First-principles data

Formula, Symmetry, System, Method, Result
GaB2P3, P3m1, at 4 GPa, vdW-DF3-opt2, volume 13.9 Å³/atom
CaCoP2O7, P21/c, -, r²SCAN+U shifted to the HSE06 gap, direct optical absorption onset E_onset at 1 μm⁻¹ 5.04 eV; computed offset of the absorption onset above the band gap 0.03 eV; direct optical absorption onset E_onset at 10 μm⁻¹ 6.87 eV; direct-transition absorption coefficient α(589 nm) 0.00 per μm; η_max of an ideal 0.5 μm thick solar cell (direct transitions only) 0.0 %